DFT results

r2SCAN run on LiSbSe2 (space group R-3m) finished: volume = 23.2 Å³ per atom
PBE run on WZrC2 (space group Pmm2) finished: lowest optical phonon at the zone centre (negative if imaginary) = 115.1 cm⁻¹
PBE run on NiB2O4 (space group C2/c) finished: formation energy = -1.85 eV per atom
r2SCAN run on Ru2GeTi (space group P4/mmm) finished: mean Fermi velocity = 3.557 10⁵ m/s
r²SCAN+rVV10 run on ZnIBr (space group I212121) finished: density = 4.60 g/cm³, cohesive energy = 2.37 eV/atom
r2SCAN run on CoLi2GeO4 (space group Pc) finished: density = 4.02 g/cm³, energy above competing phases = 4 meV/atom, cohesive energy = 4.78 eV/atom
HSE06@PBE run on spinel Mg2GeO4 finished: computed widest gap near the Fermi level = 5.197 eV, computed gap between filled and empty levels = 5.197 eV; vs experiment: Mg2GeO4 (spinel, Fd-3m): optical gap 5.1 eV (film, spectroscopic ellipsometry)
PBE+SOC run on ordered In0.5Al0.5P (space group P3m1), biaxially strained by -0.8% in the (0001) plane finished: hole mass (harmonic mean over directions) = 0.341 m_e